SCAN run on orthorhombic Ni2AlB2 (space group Cmmm) finished: density of states N(E) averaged over approximately EF ± 0.4 eV = 0.240 states/eV per atom
DFT (r2SCAN) run on tetragonal Ag9InAl2 (space group P4/mmm) finished: nearest-neighbour spacing d(Ag–Ag) = 2.85 Å, shortest Ag–Al bond length = 2.85 Å, shortest Ag–In bond length = 2.91 Å
r2SCAN+U run on monoclinic SrNiP2O7 (space group P21/c), absolute temperature 300 K finished: lattice thermal conductivity along the a axis = 2.8 W/(m K), κL along b = 2.7 W/(m K), lattice thermal conductivity along [001] = 2.4 W/(m K)
DFT (r2SCAN) run on C6H10O6 (space group C2), at 4 GPa finished: reciprocal of the direction-averaged inverse hole effective mass = 2.121 m0
DFT (r2SCAN) run on GdPd2In (space group Fm-3m) finished: average Bader volume per Gd atom = 16.1 Å^3, average Bader volume per Pd atom = 21.4 Å^3, average Bader volume per In atom = 19.5 Å^3
r2SCAN+SOC run on monoclinic InTeBr (space group P21/c) finished: undoped electrical conductivity over relaxation time along the best-conducting direction at 900 K = 3.9e-05 ×10¹⁸ per Ω m s, second-largest principal value of intrinsic σ/τ at 900 K = 3e-05 ×10¹⁸ per Ω m s, smallest eigenvalue of the σ/τ tensor at zero doping and 900 K = 2.8e-05 ×10¹⁸ per Ω m s
DFT (r2SCAN) run on rhombohedral Cd3Hg2Zn2Se7 (space group R3m) finished: average electron effective mass = 0.05 m0
r2SCAN+SOC run on hexagonal La3TiP5 (space group P63/mcm) (remark: The undoped crystal's own electrons and holes change the coefficient by 10 μV/K or more up to 10²¹ per cm³ at 300 K, up to 10²¹ at 600 K and up to 10²¹ at 900 K, and the second set's often at heavier doping and lower temperature too. Those values hang on the overlap, and on giving electrons and holes the same relaxation time. r2SCAN can close a real gap. HSE06 gives these bands no gap) finished: intrinsic a-axis thermopower at room temperature = 31 uV/K, intrinsic a-axis thermopower at 600 K = 52 uV/K, intrinsic a-axis thermopower at 900 K = 60 uV/K, intrinsic Scc(300 K) = 8 uV/K, intrinsic Scc(600 K) = 12 uV/K, intrinsic Scc(900 K) = 17 uV/K